Simulation summary

Calculations on tetragonal BaCdSbF [P4/nmm] with r2SCAN+rVV10 yield a cell volume of 204.0 Å³ and a number of formula units Z of 2.

With HSE06, we obtain for trigonal Mn2N [P-31m] (remark: doubtful) a unit-cell volume (Z = 3) of 121.1 Å³.

With AM05, we obtain for C14 ScFe2 [P63/mmc] a unit cell volume (12 atoms) of 159.1 Å³.

Calculations on monoclinic VCu4 [C2/m] with HSE06 (remark: not the ground state) yield a unit cell volume (10 atoms) of 127.8 Å³.

Calculations on Rb4MgP2 [R-3m] with HISS yield a unit cell volume (hexagonal axes) of 859.9 Å³, a number of atoms in the cell of 21 and a volume per atom of 40.95 Å³.

With r²SCAN, we obtain for orthorhombic La6NiCdSn [Immm] a cell volume V of 1134 Å³, a number of formula units Z of 4 and a volume per atom of 31.51 Å³.

Calculations on monoclinic Mg3Zr2TiN6 [C2/m] with BLYP yield a unit-cell volume of 272.5 Å³, a number of formula units Z of 2 and a volume per atom of 11.36 Å³.

Calculations on Sr2CuO3 [Immm] with PET-OMAD-S (machine-learned potential) yield a volume of the unit cell (12 atoms) of 170.2 Å³.

Calculations on orthorhombic Sm2Ge2O7 [Pnma] with r²SCAN yield a unit cell volume (44 atoms) of 631.4 Å³.

Calculations on orthorhombic Ba2CoIr3As4 [C222] with PBEsol (remark: doubtful: it relaxed to a cell whose proportions differ from the given one's by over 8%) yield a unit cell volume of 406.6 Å³ and a number of atoms in the cell of 20.

With BLYP, we obtain for tetragonal Pb2ZrTiO6 [P4/mmm] a unit cell volume (10 atoms) of 141.6 Å³ and a volume per atom of 14.16 Å³.

Calculations on orthorhombic WTa2Mo3 [Cmm2] with WC yield a unit-cell volume (12 atoms) of 194.6 Å³.